Au2SbTl (Pmc21), spin-restricted by r²SCAN -> enthalpy of formation -0.07 eV/atom
magnesium hexafluorozirconate (R-3) by r²SCAN -> enthalpy of formation -3.97 eV/atom
Be2Ni (Pnma) by r²SCAN -> enthalpy of formation -0.35 eV/atom
BiCsF4 (P-3m1) by HSE -> enthalpy of formation -2.58 eV/atom
Y2RhIr (Fm-3m) by GGA-PBEsol -> enthalpy of formation -0.80 eV/atom
ScGaAl2N4 (P4mm) by GGA-PBEsol -> enthalpy of formation -1.19 eV/atom
BiInF8 (P6222) by r2SCAN+rVV10 -> enthalpy of formation -2.27 eV/atom
AgF3Mn (R3) by r²SCAN -> enthalpy of formation -2.17 eV/atom
AsAuGe (Cc) by optB86b-vdW -> enthalpy of formation -0.09 eV/atom
In4La3Pt4 (Pbam) by r²SCAN -> enthalpy of formation -0.95 eV/atom
Nb2CSn MAX phase (P63/mmc) by GGA-PBE -> enthalpy of formation -0.50 eV/atom
copper sulphate (P-1) by r²SCAN -> enthalpy of formation -1.21 eV/atom; vs measured: CuSO4 (orthorhombic, Pnma): formation enthalpy -771.4 kJ/mol
CuNiZn (C2/m) by r²SCAN -> enthalpy of formation -0.12 eV/atom
AsFeLiO5 (P-1) by r2SCAN+U -> enthalpy of formation -1.58 eV/atom
FeWCl7 (Ama2) by r2SCAN+rVV10 -> enthalpy of formation -1.09 eV/atom
KCoO2 (P63/mmc) by r2SCAN+rVV10 -> enthalpy of formation -1.48 eV/atom
monoclinic yttrium(III) oxide (C2/m) by r²SCAN -> enthalpy of formation -3.84 eV/atom; vs measured: Y2O3 (cubic, Ia-3): formation enthalpy -455.4 kcal/mol, or -3.95 eV/atom (298 K)
UScC2 (R-3m) by GGA-PBEsol -> enthalpy of formation -0.32 eV/atom
Cu5LiP2 (Immm) by r²SCAN -> enthalpy of formation -0.21 eV/atom
antimony tribromide (P63/mcm) by r2SCAN+rVV10 -> enthalpy of formation -0.59 eV/atom; vs measured: SbBr3 (phase not stated): formation enthalpy -62.1 kcal/mol (298 K)
lithium gallium oxide (Pmc21) by HSE -> enthalpy of formation -2.11 eV/atom
ordered AsTe0.5Se0.5 (P21/m) by vdW-DF-cx -> enthalpy of formation -0.02 eV/atom
CuIr3Tm2 (Cm) by r²SCAN -> enthalpy of formation -0.80 eV/atom
Ga2SeS (R3m) by DFT-LDA -> enthalpy of formation -0.66 eV/atom